Calculated properties

We ran r²SCAN+rVV10 shifted to the HSE06 gap on As1 Pb1 Rb1 (P3m1, trigonal) and found that its refractive index perpendicular to the c axis at 589 nm is 3.76 and its refractive index n_c at 589 nm is 2.71.
When C7H10AgClN2O4 (P-1, triclinic) is calculated with r²SCAN+rVV10 shifted to the HSE06 gap, the n (λ = 589 nm, E at 30° to c) is 1.64, the n(589 nm) at 60° from the b axis is 1.83 and the refractive index at 589 nm for light polarized at 22° to a is 1.84.
We ran r²SCAN+rVV10 shifted to the HSE06 gap on C17H17BrO3 (P-1, triclinic) and found that its n(589 nm) at 35° from the b axis is 1.60, its n (λ = 589 nm, E at 43° to c) is 1.77 and its refractive index at 589 nm for light polarized at 48° to a is 1.85.
We ran r²SCAN+rVV10 shifted to the HSE06 gap on C10H18F6N4Si (P2_1/c, monoclinic) and found that its n (λ = 589 nm, E at 7° to c) is 1.47, its refractive index at 589 nm for light polarized along b is 1.66 and its refractive index at 589 nm nearly parallel to a* is 1.68.
We ran r²SCAN+rVV10 shifted to the HSE06 gap on Sn2P2O7 (C2/c) and found that its refractive index along c* at a wavelength of 589 nm is 1.86, its n (E ∥ a, λ = 589 nm) is 2.09 and its refractive index at 589 nm for light polarized along b is 2.15.
When Mg1 Mn4 O8 (R-3m, rhombohedral) is calculated with r²SCAN+U shifted to the HSE06 gap, the refractive index perpendicular to the c axis at 589 nm is 2.75 and the refractive index n_c at 589 nm is 2.11.
When Br5 Ca1 Rb2 Tl1 (P4/mmm, tetragonal) is calculated with r²SCAN shifted to the HSE06 gap+SOC, the refractive index perpendicular to the c axis at 589 nm is 1.78 and the refractive index n_c at 589 nm is 1.82.
We ran r²SCAN shifted to the HSE06 gap on Zn2(SO3)(SO4) (P-1) and found that its refractive index at 589 nm for light polarized at 24° to a is 1.68, its n (λ = 589 nm, E at 10° to c) is 1.75 and its n(589 nm) at 19° from the b axis is 1.77.
We ran r²SCAN shifted to the HSE06 gap on Cu2 Nd2 O2 S1 Se1 (P4mm, tetragonal) and found that its refractive index perpendicular to the c axis at 589 nm is 2.75 and its refractive index n_c at 589 nm is 2.59.
We ran r²SCAN+rVV10 shifted to the HSE06 gap on C24H38N6O4P2PdS4 (P-1, triclinic) and found that its n (λ = 589 nm, E at 49° to c) is 1.62, its refractive index at 589 nm for light polarized at 31° to a is 1.86 and its n (λ = 589 nm, E at 42° to c) is 2.03.
When Al1 K1 Mn1 O4 (P2/m, monoclinic) is calculated with r²SCAN+U shifted to the HSE06 gap, the refractive index at 589 nm approximately along c* is 1.82, the refractive index at 589 nm for light polarized at 3° to a is 2.05 and the refractive index at 589 nm for light polarized along b is 2.07.
When Bi2 Pb3 Po2 S4 (R-3m, rhombohedral) is calculated with r²SCAN+rVV10 shifted to the HSE06 gap, the refractive index perpendicular to the c axis at 589 nm is 6.00 and the refractive index n_c at 589 nm is 5.02.
We ran r²SCAN+U shifted to the HSE06 gap on manganese(II) phosphate fluoride (Mn2(PO4)F) (C2/c, monoclinic) and found that its refractive index at 589 nm for light polarized at 17° to a is 1.67, its refractive index at 589 nm for light polarized along b is 1.68 and its n (λ = 589 nm, E at 13° to c) is 1.69.
When P1 Rh1 Te1 (Pca2_1, orthorhombic) is calculated with r²SCAN shifted to the HSE06 gap, the n (E ∥ a, λ = 589 nm) is 5.77, the refractive index at 589 nm for light polarized along b is 5.56 and the refractive index n_c at 589 nm is 5.54.
When Cu1 In2 S4 (Imma, orthorhombic) is calculated with r²SCAN shifted to the HSE06 gap, the n (E ∥ a, λ = 589 nm) is 2.15, the refractive index at 589 nm for light polarized along b is 3.41 and the refractive index n_c at 589 nm is 2.57.
We ran r²SCAN+rVV10 shifted to the HSE06 gap on Ag1 K3 S2 (R-3c, rhombohedral) and found that its refractive index perpendicular to the c axis at 589 nm is 1.87 and its refractive index n_c at 589 nm is 2.11.
When K4 O21 Te2 U5 (P-1, triclinic) is calculated with r²SCAN shifted to the HSE06 gap+SOC, the n(589 nm) at 38° from the b axis is 1.90, the n(589 nm) at 52° from the b axis is 1.93 and the refractive index at 589 nm for light polarized at 32° to a is 1.97.
When hexagonal RbMnCl3 (P63/mmc) is calculated with r²SCAN+U+rVV10 shifted to the HSE06 gap, the refractive index perpendicular to the c axis at 589 nm is 1.76 and the refractive index n_c at 589 nm is 1.77. Experimentally, it has a refractive index of 1.696 (hexagonal, at 546.1 nm, in the basal plane) and a refractive index of 1.7005 (hexagonal, at 643.3 nm, along c).
We ran r²SCAN+rVV10 shifted to the HSE06 gap on Ba3Si2P4 (C2/c) and found that its refractive index at 589 nm for light polarized along b is 3.64, its index of refraction for 589 nm light polarized perpendicular to the bc-plane is 3.51 and its refractive index n_c at 589 nm is 3.99.
We ran r²SCAN+U+rVV10 shifted to the HSE06 gap on Ca1 Cl6 Mn1 Na2 (R3, rhombohedral) and found that its refractive index perpendicular to the c axis at 589 nm is 1.71 and its refractive index n_c at 589 nm is 1.70.
When Cu2 F6 Zn1 (Pnnm, orthorhombic) is calculated with r²SCAN shifted to the HSE06 gap, the n (E ∥ a, λ = 589 nm) is 1.53, the refractive index at 589 nm for light polarized along b is 1.56 and the refractive index n_c at 589 nm is 1.58.
When Cu1 P1 Se3 (C2/m, monoclinic) is calculated with r²SCAN+rVV10 shifted to the HSE06 gap, the refractive index at 589 nm for light polarized along b is 1.07, the refractive index at 589 nm for light polarized at 4° to a is 2.14 and the refractive index at 589 nm approximately along c* is 2.56.
When EuI2 (Pbca) is calculated with r²SCAN+rVV10 shifted to the HSE06 gap, the n (E ∥ a, λ = 589 nm) is 2.02, the refractive index at 589 nm for light polarized along b is 2.02 and the refractive index n_c at 589 nm is 2.04.
We ran r²SCAN+rVV10 shifted to the HSE06 gap on KLi2PSe4 (I-42m) and found that its refractive index perpendicular to the c axis at 589 nm is 2.33 and its refractive index n_c at 589 nm is 2.28.